DFT results

r2SCAN run on ScRhIrSi2 (I-4m2) finished: distance between nearest silicon atoms = 2.33 Å, dNN(Ir–Si) = 2.36 Å, dNN(Rh–Si) = 2.36 Å, dNN(Sc–Si) = 3.05 Å
r2SCAN run on SrYAu2Zn2 (P-3m1) finished: dNN(Au–Zn) = 2.62 Å, dNN(Y–Au) = 3.08 Å, dNN(Sr–Zn) = 3.42 Å